KTl2AlF6 [Fm-3m] by r²SCAN → unit cell volume 648.6 Å³, number of formula units Z 4
MoSi2-type Zr2Pd [I4/mmm] by OFR2 → volume of the conventional unit cell 117.7 Å³, number of atoms in the cell 6, volume per atom 19.62 Å³
TaVSe5 [I4mm] by GGA-PBEsol → conventional cell volume 506.6 Å³, number of atoms in the cell 14, volume per atom 36.19 Å³
CaRhZn2 [No. 160] by HSE → conventional cell volume (hexagonal axes) 249.3 Å³, number of formula units Z 3
chalcopyrite CuInS2 [No. 122] by GGA-PBEsol → unit cell volume (16 atoms) 332.5 Å³
BeHgZnS3 [No. 44] by PET-OMat-S (machine-learned potential) → volume of the unit cell 240.6 Å³, number of atoms in the cell 12, volume per atom 20.05 Å³
Ga2AlN3 [No. 156] by GGA-PBEsol → conventional cell volume 66.41 Å³, number of atoms in the cell 6, volume per atom 11.07 Å³
InGa3As2Sb2 [No. 160] by HISS → conventional cell volume (hexagonal axes) 641.1 Å³, number of formula units Z 3
MnFeO(PO4) [No. 91] by r2SCAN+U → conventional cell volume (Z = 4) 368.3 Å³
MgCdSeS [No. 109] by HSE → unit cell volume 326.8 Å³, number of formula units Z 4
CuGeSiP3 [No. 8] by r²SCAN → unit cell volume (Z = 2) 221.6 Å³
MgZnLa2In2 [No. 67] by PET-OMat-S (machine-learned potential) → cell volume V 672.2 Å³, number of formula units Z 4
TbFe8Al4 [No. 139] by r²SCAN → volume of the unit cell (Z = 2) 363.2 Å³
CuP2O6 [No. 98] by GGA-PBEsol → unit-cell volume (36 atoms) 973.4 Å³
NaPdO6I [No. 149] by GGA-PBEsol → unit-cell volume 118.2 Å³, number of formula units Z 1
MgCd7O8 [No. 156] by r2SCANh → unit cell volume 248.3 Å³, number of formula units Z 1